Formula, Symmetry, Functional, Remark, Result, measured
Ho2O3 (holmium(III) oxide), P-3m1, DFT-r2SCAN, 4f levels left out, convex hull distance ΔE_hull 52 meV/atom; ρ 9.51 g/cc, Ho2O3 (Ia-3): density 8.41 g/cm³
CaBi2O4, C2/m, r2SCAN+rVV10, -, convex hull distance ΔE_hull 24 meV/atom; cohesion energy 4.57 eV per atom; ρ 7.33 g/cc; formation enthalpy with spin-orbit coupling -1.781 eV per atom, -
ScTi2O5, Cc, r2SCAN+U, -, convex hull distance ΔE_hull 18 meV/atom; ρ 4.07 g/cc, -
Cs2CuCl4, Pnma, r2SCAN+U+rVV10, -, convex hull distance ΔE_hull 11 meV/atom; ρ 3.54 g/cc, -
CsTl2AcI6, R3, r2SCAN+rVV10, -, convex hull distance ΔE_hull 81 meV/atom; cohesion energy 3.12 eV per atom; ρ 4.98 g/cc; formation enthalpy with spin-orbit coupling -1.275 eV per atom, -
Rb3LaSc2Se6, C2/m, r2SCAN+rVV10, -, convex hull distance ΔE_hull 23 meV/atom; cohesion energy 4.53 eV per atom; ρ 4.53 g/cc, -
LiPbPuO5, C2/c, r2SCAN+U, -, convex hull distance ΔE_hull 119 meV/atom; ρ 7.33 g/cc, -
BaSrAuO3, C2/m, DFT-r2SCAN, -, convex hull distance ΔE_hull 78 meV/atom; cohesion energy 4.68 eV per atom; ρ 7.56 g/cc, -
Sc2AlCrO6, R3, r2SCAN+U, -, convex hull distance ΔE_hull 52 meV/atom; ρ 4.32 g/cc, -
NiFe5O8, C2/m, r2SCAN+U, -, convex hull distance ΔE_hull 0.0 meV/atom; ρ 5.23 g/cc, -
Li2CoGeS4, Pc, DFT-r2SCAN, -, convex hull distance ΔE_hull 0.0 meV/atom; cohesion energy 3.86 eV per atom; ρ 2.86 g/cc, Li2CoGeS4 (orthorhombic): density 2.872 g/cm³ (calculated from lattice parameters)
SrNiRu2O8, C2/m, r2SCAN+U, -, convex hull distance ΔE_hull 102 meV/atom; ρ 4.51 g/cc, -
Mg30CoFeO32, P4/mmm, r2SCAN+U, -, convex hull distance ΔE_hull 6 meV/atom; ρ 3.77 g/cc, -
Tl2MgUSe4, P2/m, r2SCAN+rVV10, -, convex hull distance ΔE_hull 18 meV/atom; cohesion energy 4.04 eV per atom; ρ 7.42 g/cc; formation enthalpy with spin-orbit coupling -1.087 eV per atom, -
C12H6CdF2N2O4, C2/c, r2SCAN+rVV10, -, convex hull distance ΔE_hull 282 meV/atom; cohesion energy 5.30 eV per atom; ρ 2.35 g/cc, -
RbTl2NbO4, Pmn2_1, r2SCAN+rVV10, -, convex hull distance ΔE_hull 60 meV/atom; cohesion energy 4.89 eV per atom; ρ 6.19 g/cc; formation enthalpy with spin-orbit coupling -1.888 eV per atom, -